Computed values

Compound & Space group & Method & Result \\
\hline
Zr$_5$Sn & P-62m, hexagonal & r2SCAN & plasma frequency 2.56 eV; rms Fermi velocity 2.29 ×10⁵ m/s; resistivity times mean free path 18.8 ×10⁻¹⁶ Ω m²; lowest plasma frequency 2.14 eV; highest plasma frequency 3.24 eV; resistivity times mean free path along best axis 12.1 ×10⁻¹⁶ Ω m² \\
YSc$_2$MgPt$_4$ & R-3m, rhombohedral & r2SCAN & plasma frequency 5.14 eV; rms Fermi velocity 5.73 ×10⁵ m/s; resistivity times mean free path 11.2 ×10⁻¹⁶ Ω m²; lowest plasma frequency 4.93 eV; highest plasma frequency 5.24 eV; resistivity times mean free path along best axis 10.8 ×10⁻¹⁶ Ω m² \\
Ba$_3$AgAl$_4$ & Pmmn, orthorhombic & r2SCAN & plasma frequency 2.09 eV; rms Fermi velocity 3.99 ×10⁵ m/s; resistivity times mean free path 49.9 ×10⁻¹⁶ Ω m²; lowest plasma frequency 0.78 eV; highest plasma frequency 2.95 eV; resistivity times mean free path along best axis 27.9 ×10⁻¹⁶ Ω m² \\
Zr$_6$IrSn & Pm-3, cubic & r2SCAN & plasma frequency 3.12 eV; rms Fermi velocity 2.51 ×10⁵ m/s; resistivity times mean free path 14.1 ×10⁻¹⁶ Ω m²; spin polarisation of current 2 % \\
V$_6$GeAs & Pm-3, cubic & r2SCAN & plasma frequency 3.18 eV; rms Fermi velocity 2.29 ×10⁵ m/s; resistivity times mean free path 12.4 ×10⁻¹⁶ Ω m² \\
Nb$_4$SnC$_2$Se & P-6m2, hexagonal & r2SCAN & plasma frequency 4.81 eV; rms Fermi velocity 5.98 ×10⁵ m/s; resistivity times mean free path 14.2 ×10⁻¹⁶ Ω m²; lowest plasma frequency 3.41 eV; highest plasma frequency 5.37 eV; resistivity times mean free path along best axis 11.1 ×10⁻¹⁶ Ω m² \\
NbFeRuPt & Pmmm, orthorhombic & r2SCAN & plasma frequency 4.86 eV; rms Fermi velocity 5.38 ×10⁵ m/s; resistivity times mean free path 12.4 ×10⁻¹⁶ Ω m²; lowest plasma frequency 4.77 eV; highest plasma frequency 4.94 eV; resistivity times mean free path along best axis 12.1 ×10⁻¹⁶ Ω m² \\
NbNi$_9$Ga$_2$ & P4/mmm, tetragonal & r2SCAN & plasma frequency 2.45 eV; rms Fermi velocity 2.27 ×10⁵ m/s; resistivity times mean free path 24.5 ×10⁻¹⁶ Ω m²; lowest plasma frequency 2.16 eV; highest plasma frequency 2.58 eV; resistivity times mean free path along best axis 21.6 ×10⁻¹⁶ Ω m² \\
PtAsTe$_4$ & C2/m, monoclinic & r²SCAN+rVV10 & plasma frequency 5.75 eV; rms Fermi velocity 9.18 ×10⁵ m/s; resistivity times mean free path 14.5 ×10⁻¹⁶ Ω m²; lowest plasma frequency 4.68 eV; highest plasma frequency 6.61 eV; resistivity times mean free path along best axis 11.6 ×10⁻¹⁶ Ω m² \\
Ni6In2C & Fm-3m & r2SCAN & plasma frequency 4.03 eV; rms Fermi velocity 3.04 ×10⁵ m/s; resistivity times mean free path 10.3 ×10⁻¹⁶ Ω m² \\
LaHf2CuP4 & Cmcm & r2SCAN & plasma frequency 1.77 eV; rms Fermi velocity 4.04 ×10⁵ m/s; resistivity times mean free path 66.9 ×10⁻¹⁶ Ω m²; lowest plasma frequency 1.67 eV; highest plasma frequency 1.95 eV; resistivity times mean free path along best axis 52.8 ×10⁻¹⁶ Ω m² \\
Y$_2$Cr$_2$Co$_{15}$ & R-3m, rhombohedral & r2SCAN & plasma frequency 2.62 eV; rms Fermi velocity 2.00 ×10⁵ m/s; resistivity times mean free path 18.7 ×10⁻¹⁶ Ω m²; lowest plasma frequency 2.38 eV; highest plasma frequency 3.05 eV; resistivity times mean free path along best axis 14.5 ×10⁻¹⁶ Ω m² \\
Cs2AgPbF6 & Fm-3m & r2SCAN & plasma frequency 2.27 eV; rms Fermi velocity 4.95 ×10⁵ m/s; resistivity times mean free path 47.4 ×10⁻¹⁶ Ω m² \\
Ti$_6$Cr$_7$ & R-3m, rhombohedral & r2SCAN & plasma frequency 2.61 eV; rms Fermi velocity 2.12 ×10⁵ m/s; resistivity times mean free path 17.5 ×10⁻¹⁶ Ω m²; lowest plasma frequency 2.00 eV; highest plasma frequency 2.87 eV; resistivity times mean free path along best axis 15.3 ×10⁻¹⁶ Ω m² \\
Y$_4$Sb$_3$Te & Pm-3m, cubic & r²SCAN+rVV10 & plasma frequency 3.42 eV; rms Fermi velocity 7.47 ×10⁵ m/s; resistivity times mean free path 31.4 ×10⁻¹⁶ Ω m² \\
Zr$_2$AuGe$_2$ & P4/mbm, tetragonal & r2SCAN & plasma frequency 2.71 eV; rms Fermi velocity 3.99 ×10⁵ m/s; resistivity times mean free path 28.5 ×10⁻¹⁶ Ω m²; lowest plasma frequency 2.04 eV; highest plasma frequency 3.70 eV; resistivity times mean free path along best axis 16.0 ×10⁻¹⁶ Ω m² \\
Nb5Ir4Zn & P4/mmm & r2SCAN & plasma frequency 6.09 eV; rms Fermi velocity 5.33 ×10⁵ m/s; resistivity times mean free path 7.52 ×10⁻¹⁶ Ω m²; lowest plasma frequency 4.27 eV; highest plasma frequency 6.82 eV; resistivity times mean free path along best axis 6.03 ×10⁻¹⁶ Ω m² \\
Ce$_3$MnBi$_5$ & P6$_3$/mcm, hexagonal & r²SCAN+rVV10 & plasma frequency 3.03 eV; rms Fermi velocity 4.14 ×10⁵ m/s; resistivity times mean free path 29.0 ×10⁻¹⁶ Ω m²; lowest plasma frequency 2.11 eV; highest plasma frequency 4.32 eV; resistivity times mean free path along best axis 17.1 ×10⁻¹⁶ Ω m² \\
Ba$_4$Pd$_3$Cu & Pmm2, orthorhombic & r2SCAN & plasma frequency 2.96 eV; rms Fermi velocity 4.84 ×10⁵ m/s; resistivity times mean free path 29.4 ×10⁻¹⁶ Ω m²; lowest plasma frequency 2.64 eV; highest plasma frequency 3.38 eV; resistivity times mean free path along best axis 24.3 ×10⁻¹⁶ Ω m² \\
SrPt$_2$Al$_2$ & P4/nmm, tetragonal & r2SCAN & plasma frequency 4.89 eV; rms Fermi velocity 6.34 ×10⁵ m/s; resistivity times mean free path 13.7 ×10⁻¹⁶ Ω m²; lowest plasma frequency 3.43 eV; highest plasma frequency 5.48 eV; resistivity times mean free path along best axis 10.7 ×10⁻¹⁶ Ω m² \\
Tl$_3$AgU$_2$Te$_6$ & C2/m, monoclinic & r²SCAN+rVV10 & plasma frequency 0.64 eV; rms Fermi velocity 1.72 ×10⁵ m/s; resistivity times mean free path 224 ×10⁻¹⁶ Ω m²; lowest plasma frequency 0.22 eV; highest plasma frequency 0.99 eV; resistivity times mean free path along best axis 101 ×10⁻¹⁶ Ω m² \\
La$_6$Au$_2$ON & P2$_1$/c, monoclinic & r²SCAN+rVV10 & plasma frequency 2.15 eV; rms Fermi velocity 2.64 ×10⁵ m/s; resistivity times mean free path 31.4 ×10⁻¹⁶ Ω m²; lowest plasma frequency 2.04 eV; highest plasma frequency 2.24 eV; resistivity times mean free path along best axis 28.3 ×10⁻¹⁶ Ω m² \\
vacancy-ordered double perovskite Cs2PdI6 & - & r²SCAN+rVV10 & plasma frequency 0.39 eV; rms Fermi velocity 1.86 ×10⁵ m/s; resistivity times mean free path 700 ×10⁻¹⁶ Ω m² \\
Ir2P & Fm-3m & r2SCAN & plasma frequency 7.97 eV; rms Fermi velocity 11.7 ×10⁵ m/s; resistivity times mean free path 9.15 ×10⁻¹⁶ Ω m² \\